DFT results

At the PBE level, trigonal cadmium mercury telluride CdHgTe2 (space group #156) shows a unit cell volume of 145.4 Å³ and a number of formula units Z of 1. According to LDA, trigonal Ca3STe2 (space group #164) has a unit cell volume (Z = 1) of 161.3 Å³ and a volume per atom of 26.88 Å³. According to PET-OMAD-S (machine-learned potential), Cd2MgSeTe2 (space group Imm2) has a unit cell volume (Z = 2) of 379.2 Å³. At the r2SCAN level, monoclinic SnGeS3Se (space group #12) shows a unit cell volume of 541.3 Å³ and a number of formula units Z of 4.